Calculated properties

We ran r2SCAN on CGaSc2Y (P4/mmm) and found that its energy above hull is 26 meV/atom, its cohesive energy is 5.23 eV/atom, its states at Fermi level is 0.10 per eV per atom, its unenhanced Sommerfeld coefficient is 1.15 mJ/(mol K²) and its density is 4.43 g/cm³.
When CsCl-type HgLi is calculated with PET-OMAD-S (machine-learned potential), the mean linear thermal expansion coefficient at 300 K is 38.96 10⁻⁶/K, the mean Grüneisen parameter at 300 K is 2.007, the heat capacity at constant pressure at 300 K is 48.86 J/(mol K) and the entropy at 298.15 K is 78.78 J/(mol K).
We ran PBEsol+DMFT on a (1 0 0) slab of Co3W (I4/mmm) (slab thickness = 3.6 Å) and found that its electronic heat capacity coefficient γ is 33.336 mJ/(mol K²).
In the lab, B2Ti (P6/mmm) shows a Sommerfeld coefficient of 1.08 mJ/(mol K²). When hexagonal B2Ti is calculated with r2SCAN with the coupling to phonons, the Sommerfeld coefficient γ in r2SCAN, with any correction for spin-orbit coupling is 1.06 mJ/(mol K²).
We ran PBEsol+DMFT on YTi2Al6 (P6/mmm) (on the lattice of YSc2Al6) and found that its electronic heat capacity coefficient γ is 13.896 mJ/(mol K²).
We ran PBEsol+DMFT on a (10-10) slab of Co3Pd (P63/mmc) (slab thickness = 8.9 Å) and found that its electronic heat capacity coefficient γ is 127.28 mJ/(mol K²).
We ran r2SCAN on Mg3In (Pmmm) and found that its energy above hull is 31 meV/atom, its cohesive energy is 1.96 eV/atom, its states at Fermi level is 0.35 per eV per atom, its unenhanced Sommerfeld coefficient is 3.28 mJ/(mol K²) and its density is 3.45 g/cm³.
We ran r2SCAN on CrPd2Se4 (P4122) and found that its energy above hull is 43 meV/atom, its cohesive energy is 3.61 eV/atom, its states at Fermi level is 0.38 per eV per atom, its unenhanced Sommerfeld coefficient is 6.23 mJ/(mol K²) and its density is 6.64 g/cm³.
We ran r2SCAN on Sr2Rh4IrSn3 (P-4m2) and found that its energy above hull is 67 meV/atom, its cohesive energy is 4.75 eV/atom, its states at Fermi level is 0.61 per eV per atom, its unenhanced Sommerfeld coefficient is 14.3 mJ/(mol K²), its density is 8.86 g/cm³ and its formation energy with spin-orbit coupling is -0.522 eV/atom.
We ran r2SCAN on LaAm4N5 (I4/m) and found that its energy above hull is 23 meV/atom, its cohesive energy is 5.02 eV/atom, its states at Fermi level is 0.74 per eV per atom, its unenhanced Sommerfeld coefficient is 17.4 mJ/(mol K²), its density is 12.11 g/cm³ and its formation energy with spin-orbit coupling is -1.412 eV/atom.
When melt-quenched amorphous Ga26Sb20Te54 is calculated with r2SCAN+rVV10 (remark: a learned potential made the glass), the vibrational entropy at 300 K is 5.51 k_B per atom and the zero-point energy is 20.7 meV/atom.
When HfCuAl5 (P4/mmm) is calculated with r2SCAN, the energy above hull is 90 meV/atom, the cohesive energy is 4.28 eV/atom, the states at Fermi level is 0.45 per eV per atom, the unenhanced Sommerfeld coefficient is 7.35 mJ/(mol K²), the density is 5.45 g/cm³ and the formation energy with spin-orbit coupling is -0.250 eV/atom.
We ran PBEsol+DMFT on CsTiSe2 (C2/c) (-3% biaxial strain in the (100) plane) and found that its electronic heat capacity coefficient γ is 20.708 mJ/(mol K²).
When CHfSZr (P63mc) is calculated with r2SCAN, the energy above hull is 0.0 meV/atom, the cohesive energy is 7.18 eV/atom, the states at Fermi level is 0.16 per eV per atom, the unenhanced Sommerfeld coefficient is 1.48 mJ/(mol K²), the density is 8.58 g/cm³ and the formation energy with spin-orbit coupling is -1.522 eV/atom.
When a-B17Si9Zr74 is calculated with r2SCAN (remark: a learned potential made the glass), the states at Fermi level is 0.84 per eV per atom and the bare Sommerfeld coefficient is 2.4 ×10⁻⁴ k_B/K per atom.
When GeRu4Sc2Ta (P4/mmm) (element: Ge) is calculated with a learned potential, harmonic, at constant volume, on a structure that the potential relaxed and DFT didn't, the harmonic heat capacity at 298 K by a learned potential is 184.8 J/(mol K).